Computed values

monoclinic La₄NiPt₃Si₄ (#5) (under an applied pressure of 0.5 GPa) was studied in MACE-MPA-0 (machine-learned potential), where its lowest optical phonon at the zone centre (negative if imaginary) equals 58.74 cm⁻¹. tetragonal MoPt₃ (#139) was studied in PBEsol, where its lowest optical phonon at the zone centre (negative if imaginary) equals 126.8 cm⁻¹. Within PET-OMat-S (machine-learned potential), orthorhombic Hf₂SnTiO₈ (#35) is found to have a lowest optical phonon at the zone centre (negative if imaginary) of 79.79 cm⁻¹. monoclinic La₂Rh₂Ag (#10) was studied in HSE12s, where its lowest optical phonon at the zone centre (negative if imaginary) equals 41.01 cm⁻¹. Within r2SCAN, orthorhombic Tl₂PdCl₃Br (#38) (ε_[001] = +1.6%, uniaxial) is found to have a lowest optical phonon at the zone centre (negative if imaginary) of 32.00 cm⁻¹, a mean electronic relative permittivity of 3.779 and a long-wavelength refractive index (mean over directions) of 1.944. Within r2SCAN, orthorhombic strontium hafnate (#74) is found to have a lowest optical phonon at the zone centre (negative if imaginary) of 74.90 cm⁻¹. Within r2SCAN, α-magnesium sesquicarbide (sheared by +4.5% between the [001] and [010] axes) is found to have a lowest optical phonon at the zone centre (negative if imaginary) of 111.2 cm⁻¹, a mean electronic relative permittivity of 5.165 and a long-wavelength refractive index (mean over directions) of 2.273. Within PBEsol, rhombohedral ordered InP₀.₂As₀.₆Sb₀.₂ (#160) is found to have a lowest optical phonon at the zone centre (negative if imaginary) of 27.02 cm⁻¹.